Calculated properties

HSE06 + SOC run on Ba6Mg7H26 (No. 71), hole transport finished: Seebeck coefficient α for a doping density of 1e+18/cm³ at 300 K = 627 uV/K, Seebeck coefficient α for a doping density of 1e+19/cm³ at 300 K = 429 uV/K, Seebeck coefficient α for a doping density of 1e+20/cm³ at 300 K = 232 uV/K, Seebeck coefficient α for a doping density of 1e+21/cm³ at 300 K = 38 uV/K
r2SCAN run on Lu2FeGa8 (P4/mmm) finished: bulk elastic modulus = 83 GPa
r2SCAN run on tetragonal trirutile CrTa2O6 (1 0 0), top layer 3 O, then CrTa2, from the bulk band edges finished: surface ionisation energy = 5.0 eV
PBEsol run on SrCaPt4Sb4 (No. 129), 2 + 2 superlattice finished: V/N = 23 Å3/atom
r2SCAN run on Fe2TiGe (No. 123) finished: L* = 78, CIELAB red-green coordinate a* = 1, CIELAB b* = 2, chroma C* = 2
r2SCAN run on Ca2Pd3Al4Si (No. 115) finished: N_3d(E_F) of Ca in states/(eV·Ca atom) = 0.42, N_4d(E_F) of Pd in states/(eV·Pd atom) = 0.19, N_3p(E_F) of Al in states/(eV·Al atom) = 0.47, N_3p(E_F) of Si in states/(eV·Si atom) = 0.22
r2SCAN run on FeNi4Cu2 (No. 12) finished: V/N = 11 Å3/atom
r2SCAN+U run on Cu2Cr2O7 (No. 43) finished: calculated lowest direct bandgap = 0.26 eV
r2SCAN run on Al(SeO4)F (No. 15) finished: electron–LO-phonon coupling constant α_e = 2.22, polaronic binding energy of a conduction electron = 176 meV, effective mass of the electron polaron = 0.90 m_0, valence-band Fröhlich constant = 5.01, hole polaron stabilization energy = 414 meV, average longitudinal optical (LO) phonon energy = 77 meV
r2SCAN run on Nd2Ta2O7Cl2 (C2/m) (remark: 4f levels left out) finished: calculated direct-gap volume deformation potential a_V = -2.64 eV, B = 135 GPa
a model fitted to full electron-phonon transport (PBEsol, on bands fitted to HSE06's) run on KZnP (No. 194) finished: maximum n-type power factor (direction-averaged, from a model fitted to full matrix elements) = 6.0 μW/(cm K²)
HSE06 run on CaFe2O4-type BaLa2O4, XPS Ba 3d5/2 signal finished: E_B referred to the valence-band maximum (VBM) = 773.57 eV
r2SCAN run on Sc2CrN3 (No. 12) finished: V/N = 11 Å3/atom
optPBE-vdW run on Sc2Zn2O5 (10-10) (No. 164), 8.3 Å film finished: surface ionisation energy = 6.1 eV
r2SCAN+rVV10 with HSE06 band edges run on GeSiS3 (No. 14), Si vacancy (remark: further charges may be stable) finished: ZPL energy for electron capture by the -1 charge state = 1.86 eV, Franck–Condon shift for electron capture at charge -1 = 0.56 eV, mean energy of the phonons coupled to electron capture by a center of charge -1 = 37 meV, lower bound on the HR factor for electron capture at charge -1 = 15.1, classical barrier height E_b for radiationless electron capture at defect charge -1 = 0.75 eV, vertical emission energy for radiative electron capture by the -1 state = 1.30 eV
r2SCAN+rVV10 run on La2CuBi4 (No. 115) (remark: metallic, and in good metals electrons carry most of the heat) finished: K/G = 1.87, longitudinal acoustic velocity = 3.32 km/s, speed of sound (transverse waves) = 1.85 km/s, average sound speed v_avg = 2.06 km/s, θ_D = 199 K, minimum lattice thermal conductivity κ_min = 0.41 W m-1 K-1